DFT results

r2SCAN+rVV10 with HSE06 band edges run on AgAuTeSe3 (P21/m), S on Se's site, site 2e at 0.4 0.25 0.35, in the growth that favours it most finished: E_form at the VBM (q = 0) = 0.14 eV
GGA-PBEsol run on K2PF5 (I4mm) finished: wavenumber of the lowest-lying optical phonon at the Brillouin zone centre (negative if imaginary) = 63.53 cm⁻¹, average high-frequency dielectric constant = 2.177, isotropically averaged refractive index n(λ → ∞) = 1.475, optical birefringence (extraordinary minus ordinary) = -0.047
r2SCAN meta-GGA run on ordered Zr0.5Ti0.5Si (Pmn21) finished: Bader volume averaged over Zr sites = 14.7 Å^3, Bader volume averaged over Ti sites = 11.0 Å^3, Bader volume averaged over Si sites = 19.6 Å^3
HSE06 hybrid DFT run on La2W2O9 (P-1), Ta substituting for W (5-fold site), 1 in 4 finished: calculated largest Eg near the Fermi energy = 2.442 eV, calculated energy separation between the highest filled and lowest empty states = 2.217 eV, total spin magnetic moment of the cell = 1 μB, highest spin magnetic moment among all atomic sites = 0.539 μB
r2SCAN meta-GGA run on Li5NbO5 (lithium niobium oxide) (C2/c) finished: mean vibrational wavenumber of the Li sublattice = 401 cm⁻¹, mean vibrational wavenumber of the Nb sublattice = 273 cm⁻¹, mean vibrational wavenumber of the O sublattice = 419 cm⁻¹
r2SCAN meta-GGA run on La5Rh3Ga2 intermetallic (I213) finished: calculated bandgap = 0.00 eV
r2SCAN meta-GGA run on Ba4Au intermetallic (Pm-3m) finished: occupation n_5p per Ba atom = 6.0, occupied Ba 5p band center relative to the Fermi level = -14.75 eV, occupation n_5d per Au atom = 9.8, occupied Au 5d band center relative to the Fermi level = -4.91 eV
r2SCAN+rVV10 run on TlInPo2 (I4/mcm) finished: electron band mass = 0.15 m0